Calculated properties

According to DFT-r2SCAN, Sc3Np(BO3)4 (space group C2) has an effective density of states for holes at T = 300 K of 2.1e+21 cm^-3, an energy separation to the next valence band of the same spin of 0.01 eV and an energy distance to the opposite-spin VBM of 2.51 eV.

At the DFT-r2SCAN level, an Al-for-Zr substitution next to a La-for-Hf substitution (AlZr–LaHf) in ordered Hf<sub>0.5</sub>Zr<sub>0.5</sub>O<sub>2</sub> (space group Pc, No. 7) (alloy with ordered site occupancy) (remark: the host may rearrange around Al_Zr–La_Hf(0)) shows a trap level E<sub>t</sub> − E<sub>v</sub> (0/2−) of 0.70 eV.

According to DFT-r2SCAN, L21 MgNi<sub>2</sub>Sb has a plasma frequency of 5.80 eV, a square root of the mean-square Fermi velocity of 6.81 ×10⁵ m/s and a ρ<sub>0λ</sub> product of 10.1 ×10⁻¹⁶ Ω m².

At the DFT-HSE06 level, the sodium cadmium molybdenum fluoride Na<sub>2</sub>CdMoF<sub>8</sub> (space group C2/m, No. 12) shows a maximum absolute local magnetic moment on Mo (atomic-sphere integration) of 1.09 μ_B.

According to r²SCAN+U, MgCo4O8 (space group C2) has a Neel temperature of 11 K, a MFA critical temperature T<sub>c</sub> of 15 K, a T<sub>CW</sub> of -12 K, a magnon bandwidth W of 9.1 meV, a spin-wave velocity along the fastest direction of 3.4 km/s and a magnon velocity (minimum) of 1.6 km/s.

According to DFT-r2SCAN, the manganese aluminum boride Mn<sub>5</sub>AlB<sub>4</sub> (space group Pmmm, No. 47) has a magnetic moment of 0.00 μB per atom.

At the r²SCAN+U level, Sr3TiMoO7 (space group Imm2) shows a magnetic moment of 0.00 μB per atom.

At the r²SCAN+U+rVV10 level, CdMnH<sub>2</sub>Cl<sub>8</sub> (space group C2/m, No. 12) shows a magnetic polarization J of 0.13 T.

According to r²SCAN+D3(BJ), the tantalum niobium vanadium sulfide Ta<sub>2</sub>NbVS<sub>8</sub> (space group Pmm2, No. 25) has a lowest Γ-point phonon frequency excluding acoustic modes (imaginary reported as negative) of 24.58 cm^-1.

According to DFT-r2SCAN, the gadolinium tantalum oxide GdTa<sub>3</sub>O<sub>9</sub> (space group P2<sub>1</sub>/m, No. 11) has an incompressibility of 148 GPa.

According to DFT-r2SCAN, the palladium zinc silicide Pd<sub>8</sub>ZnSi<sub>2</sub> (space group C2/m, No. 12) has a lightness (L*) of 79, an a* (CIELAB colour) of 0.00, a CIELAB b* of 3 and a CIELAB chroma C* of 3.

At the PBEsol+SOC level, tetragonal CrFe2AuN (space group P4/mmm, no. 123) shows a density of states within about 0.2 eV of the Fermi energy of 1.015 states/eV per atom, a maximum site-projected spin moment of 2.226 μ_B and a maximum absolute site-resolved orbital moment m<sub>orb</sub> of 0.057 μ_B.

At the DFT-r2SCAN level, CsPdTc2O8 (space group C2/m) shows an energy above hull (E<sub>hull</sub>) of 52 meV per atom, a cohesive energy of 4.80 eV/atom and a theoretical density of 4.23 g/cc.

According to r²SCAN+rVV10, KNpH<sub>2</sub>F<sub>8</sub> (space group P-1, No. 2) has a V/N of 13.9 Å³ per atom.

At the DFT-r2SCAN level, hcp Na shows an E<sub>form</sub> of 0.00 eV/atom.

According to GFN1-xTB (tight binding), Si<sub>7</sub>C (space group Pmm2, No. 25) (uniaxial strain ε = -1.6% along [100]) has an energy difference ΔE with respect to the unstrained lattice of 2.267 meV per atom and an applied uniaxial stress (σ > 0 for tension) of -2.422 GPa.